Simulation summary

r2SCAN meta-GGA run on V5Mo6Mn [Immm] finished: energy above the convex hull = 74 meV atom⁻¹, atomization energy per atom = 5.11 eV per atom, DOS at the Fermi level = 0.55 per eV per atom, Sommerfeld parameter γ from the bare DOS at EF = 15.6 mJ/(mol K²), mass per unit volume = 8.68 g/cm³
r2SCAN meta-GGA run on Ca2YbBN3 [P4/mmm] finished: energy above the convex hull = 17 meV atom⁻¹, atomization energy per atom = 5.13 eV per atom, DOS at the Fermi level = 0.56 per eV per atom, Sommerfeld parameter γ from the bare DOS at EF = 9.17 mJ/(mol K²), mass per unit volume = 5.16 g/cm³, ΔHf (incl. SOC) = -1.317 eV per atom
r2SCAN meta-GGA run on RbPtWO6 [Imma] finished: energy above the convex hull = 82 meV atom⁻¹, atomization energy per atom = 5.08 eV per atom, DOS at the Fermi level = 0.29 per eV per atom, Sommerfeld parameter γ from the bare DOS at EF = 6.21 mJ/(mol K²), mass per unit volume = 7.04 g/cm³, ΔHf (incl. SOC) = -1.603 eV per atom
r2SCAN meta-GGA run on TiVCP [P63mc] finished: energy above the convex hull = 0.0 meV atom⁻¹, atomization energy per atom = 6.07 eV per atom, DOS at the Fermi level = 0.21 per eV per atom, Sommerfeld parameter γ from the bare DOS at EF = 2.00 mJ/(mol K²), mass per unit volume = 5.02 g/cm³
r2SCAN meta-GGA run on Pd2AsTe [P-6m2] finished: energy above the convex hull = 85 meV atom⁻¹, atomization energy per atom = 3.63 eV per atom, DOS at the Fermi level = 0.51 per eV per atom, Sommerfeld parameter γ from the bare DOS at EF = 4.84 mJ/(mol K²), mass per unit volume = 8.77 g/cm³, ΔHf (incl. SOC) = -0.287 eV per atom
r2SCAN meta-GGA run on NiRu3As4 [Pm] finished: energy above the convex hull = 24 meV atom⁻¹, atomization energy per atom = 4.70 eV per atom, DOS at the Fermi level = 0.31 per eV per atom, Sommerfeld parameter γ from the bare DOS at EF = 5.76 mJ/(mol K²), mass per unit volume = 9.14 g/cm³
r2SCAN meta-GGA run on YAgAuZn [F-43m] finished: energy above the convex hull = 129 meV atom⁻¹, atomization energy per atom = 3.40 eV per atom, DOS at the Fermi level = 0.63 per eV per atom, Sommerfeld parameter γ from the bare DOS at EF = 5.96 mJ/(mol K²), mass per unit volume = 9.81 g/cm³, ΔHf (incl. SOC) = -0.441 eV per atom
r2SCAN meta-GGA run on Gd2YMg3Pd2Au [Amm2] finished: energy above the convex hull = 4 meV atom⁻¹, atomization energy per atom = 3.88 eV per atom, DOS at the Fermi level = 0.72 per eV per atom, Sommerfeld parameter γ from the bare DOS at EF = 15.39 mJ/(mol K²), mass per unit volume = 7.37 g/cm³, ΔHf (incl. SOC) = -0.681 eV per atom
r2SCAN meta-GGA run on Ir4Zn2InSn [P4/mmm] finished: energy above the convex hull = 46 meV atom⁻¹, atomization energy per atom = 4.84 eV per atom, DOS at the Fermi level = 0.16 per eV per atom, Sommerfeld parameter γ from the bare DOS at EF = 3.12 mJ/(mol K²), mass per unit volume = 15.48 g/cm³, ΔHf (incl. SOC) = -0.171 eV per atom
r2SCAN meta-GGA run on Co6NiP4 [P-6m2] finished: energy above the convex hull = 44 meV atom⁻¹, atomization energy per atom = 4.67 eV per atom, DOS at the Fermi level = 0.38 per eV per atom, Sommerfeld parameter γ from the bare DOS at EF = 10.0 mJ/(mol K²), mass per unit volume = 7.54 g/cm³
r2SCAN meta-GGA run on NbVAl2 [I4/mmm] finished: energy above the convex hull = 99 meV atom⁻¹, atomization energy per atom = 4.88 eV per atom, DOS at the Fermi level = 0.45 per eV per atom, Sommerfeld parameter γ from the bare DOS at EF = 4.24 mJ/(mol K²), mass per unit volume = 5.30 g/cm³
r2SCAN meta-GGA run on InGaSn [I4mm] finished: energy above the convex hull = 143 meV atom⁻¹, atomization energy per atom = 2.69 eV per atom, DOS at the Fermi level = 0.41 per eV per atom, Sommerfeld parameter γ from the bare DOS at EF = 2.91 mJ/(mol K²), mass per unit volume = 7.01 g/cm³, ΔHf (incl. SOC) = 0.146 eV per atom